Computed values

r2SCAN predicts that TaRuRhPd in Pmmm has a main component Vzz of the EFG tensor at Ta of -2.48 ×10²¹ V/m², an electric field gradient asymmetry η at the tantalum nucleus of 0.77, an absolute value of the nuclear quadrupole coupling constant of tantalum of 190 MHz, a highest nuclear quadrupole resonance frequency of tantalum of 38.2 MHz, a main component Vzz of the EFG tensor at Ru of -3.98 ×10²¹ V/m² and an electric field gradient asymmetry η at the ruthenium nucleus of 0.50. r2SCAN predicts that La6Rh3Zn in P21/m, no. 11 has a main component Vzz of the EFG tensor at Zn of -5.13 ×10²¹ V/m², an electric field gradient asymmetry η at the zinc nucleus of 0.26, an absolute value of the nuclear quadrupole coupling constant of zinc of 15.1 MHz and a highest nuclear quadrupole resonance frequency of zinc of 4.48 MHz. r2SCAN+rVV10 gives Rb2PbCl6 (rubidium hexachloroplumbate) in Fm-3m, no. 225 a main component Vzz of the EFG tensor at Rb of 0.00 ×10²¹ V/m², a main component Vzz of the EFG tensor at Pb of 0.00 ×10²¹ V/m², a main component Vzz of the EFG tensor at Cl of 17.2 ×10²¹ V/m², an electric field gradient asymmetry η at the chlorine nucleus of 0.00, an absolute value of the nuclear quadrupole coupling constant of chlorine of 34.0 MHz and a highest nuclear quadrupole resonance frequency of chlorine of 17.0 MHz. r2SCAN+rVV10 gives RbMg4Bi2Sb in P4/mmm, no. 123 a main component Vzz of the EFG tensor at Rb of -0.148 ×10²¹ V/m², an electric field gradient asymmetry η at the rubidium nucleus of 0.00, an absolute value of the nuclear quadrupole coupling constant of rubidium of 0.478 MHz, a highest nuclear quadrupole resonance frequency of rubidium of 0.239 MHz, a main component Vzz of the EFG tensor at Mg of -1.54 ×10²¹ V/m² and an electric field gradient asymmetry η at the magnesium nucleus of 0.31. r2SCAN+rVV10 gives RbGdAgTe3 in Cmcm a main component Vzz of the EFG tensor at Gd of -5.35 ×10²¹ V/m², an electric field gradient asymmetry η at the gadolinium nucleus of 0.90, an absolute value of the nuclear quadrupole coupling constant of gadolinium of 164 MHz and a highest nuclear quadrupole resonance frequency of gadolinium of 92.6 MHz. r2SCAN+rVV10 gives MgZnTe2 in Pna21, no. 33 a main component Vzz of the EFG tensor at Mg of 0.079 ×10²¹ V/m², an electric field gradient asymmetry η at the magnesium nucleus of 0.98, an absolute value of the nuclear quadrupole coupling constant of magnesium of 0.380 MHz, a highest nuclear quadrupole resonance frequency of magnesium of 0.101 MHz, a main component Vzz of the EFG tensor at Zn of 0.10 ×10²¹ V/m² and an electric field gradient asymmetry η at the zinc nucleus of 0.58. r2SCAN predicts that InMoSbO6 in P42nm, no. 102 has a main component Vzz of the EFG tensor at In of 6.85 ×10²¹ V/m², an electric field gradient asymmetry η at the indium nucleus of 0.26, an absolute value of the nuclear quadrupole coupling constant of indium of 128 MHz, a highest nuclear quadrupole resonance frequency of indium of 21.2 MHz, a main component Vzz of the EFG tensor at Mo of -14.3 ×10²¹ V/m² and an electric field gradient asymmetry η at the molybdenum nucleus of 0.53. r2SCAN gives Ba6Ag16N in Im-3m, no. 229 a main component Vzz of the EFG tensor at Ba of -7.49 ×10²¹ V/m², an electric field gradient asymmetry η at the barium nucleus of 0.00, an absolute value of the nuclear quadrupole coupling constant of barium of 42.8 MHz, a highest nuclear quadrupole resonance frequency of barium of 21.4 MHz and a main component Vzz of the EFG tensor at N of 0.00 ×10²¹ V/m². r2SCAN gives SrMgO2 in Pnma a main component Vzz of the EFG tensor at Sr of 1.54 ×10²¹ V/m², an electric field gradient asymmetry η at the strontium nucleus of 0.46, an absolute value of the nuclear quadrupole coupling constant of strontium of 11.4 MHz, a highest nuclear quadrupole resonance frequency of strontium of 1.86 MHz, a main component Vzz of the EFG tensor at Mg of 1.43 ×10²¹ V/m² and an electric field gradient asymmetry η at the magnesium nucleus of 0.34. r2SCAN predicts that Lu3HgN in Pm-3m, no. 221 has a main component Vzz of the EFG tensor at Lu of -30.6 ×10²¹ V/m², an electric field gradient asymmetry η at the lutetium nucleus of 0.00, an absolute value of the nuclear quadrupole coupling constant of lutetium of 2583 MHz, a highest nuclear quadrupole resonance frequency of lutetium of 554 MHz, a main component Vzz of the EFG tensor at Hg of 0.00 ×10²¹ V/m² and a main component Vzz of the EFG tensor at N of 0.00 ×10²¹ V/m². r2SCAN predicts that LaNi9Si2 in I41/amd, no. 141 has a main component Vzz of the EFG tensor at La of 3.28 ×10²¹ V/m², an electric field gradient asymmetry η at the lanthanum nucleus of 0.00, an absolute value of the nuclear quadrupole coupling constant of lanthanum of 16.4 MHz, a highest nuclear quadrupole resonance frequency of lanthanum of 3.51 MHz, a main component Vzz of the EFG tensor at Si of 2.60 ×10²¹ V/m² and an electric field gradient asymmetry η at the silicon nucleus of 0.09. r2SCAN gives Ti2Cd in I4/mmm a main component Vzz of the EFG tensor at Ti of -1.07 ×10²¹ V/m², an electric field gradient asymmetry η at the titanium nucleus of 0.00, an absolute value of the nuclear quadrupole coupling constant of titanium of 6.37 MHz, a highest nuclear quadrupole resonance frequency of titanium of 1.36 MHz, a main component Vzz of the EFG tensor at Cd of -12.1 ×10²¹ V/m² and an electric field gradient asymmetry η at the cadmium nucleus of 0.00.